First-principles data

DFT (r2SCAN) run on Ti2WGa (space group P4/mmm, tetragonal) finished: energy above hull = 21 meV/atom, cohesive energy = 5.39 eV/atom, states at Fermi level = 0.52 per eV per atom, unenhanced Sommerfeld coefficient = 4.92 mJ/(mol K²), density = 9.18 g/cm³, formation energy with spin-orbit coupling = -0.335 eV/atom
DFT (r2SCAN) run on Ti2Rh2Sn (space group P4/mbm) finished: energy above hull = 57 meV/atom, cohesive energy = 5.41 eV/atom, states at Fermi level = 0.23 per eV per atom, unenhanced Sommerfeld coefficient = 2.70 mJ/(mol K²), density = 8.56 g/cm³, formation energy with spin-orbit coupling = -0.703 eV/atom
DFT (r2SCAN) run on Nb2Se2S (space group P2_1/m, monoclinic) finished: energy above hull = 38 meV/atom, cohesive energy = 5.28 eV/atom, states at Fermi level = 0.37 per eV per atom, unenhanced Sommerfeld coefficient = 4.40 mJ/(mol K²), density = 6.28 g/cm³
DFT (r2SCAN) run on Hf5Al (space group Cmmm, orthorhombic) finished: energy above hull = 43 meV/atom, cohesive energy = 6.03 eV/atom, states at Fermi level = 0.97 per eV per atom, unenhanced Sommerfeld coefficient = 13.68 mJ/(mol K²), density = 12.11 g/cm³, formation energy with spin-orbit coupling = -0.130 eV/atom
DFT (r2SCAN) run on SrCuGa2Al (space group I-4m2, tetragonal) finished: energy above hull = 75 meV/atom, cohesive energy = 3.39 eV/atom, states at Fermi level = 0.32 per eV per atom, unenhanced Sommerfeld coefficient = 3.80 mJ/(mol K²), density = 5.35 g/cm³
DFT (r2SCAN) run on Ca3Au3Sn (space group C2/m) finished: energy above hull = 76 meV/atom, cohesive energy = 3.59 eV/atom, states at Fermi level = 0.47 per eV per atom, unenhanced Sommerfeld coefficient = 7.70 mJ/(mol K²), density = 7.79 g/cm³, formation energy with spin-orbit coupling = -0.771 eV/atom
DFT (r2SCAN) run on BaPtIn3 (space group I4mm, tetragonal) finished: energy above hull = 11 meV/atom, cohesive energy = 3.67 eV/atom, states at Fermi level = 0.49 per eV per atom, unenhanced Sommerfeld coefficient = 5.75 mJ/(mol K²), density = 8.32 g/cm³, formation energy with spin-orbit coupling = -0.675 eV/atom
DFT (r2SCAN) run on ordered AuSb0.5As0.5 (space group R-3m, rhombohedral) finished: energy above hull = 113 meV/atom, cohesive energy = 2.99 eV/atom, states at Fermi level = 0.44 per eV per atom, unenhanced Sommerfeld coefficient = 2.08 mJ/(mol K²), density = 11.54 g/cm³, formation energy with spin-orbit coupling = 0.065 eV/atom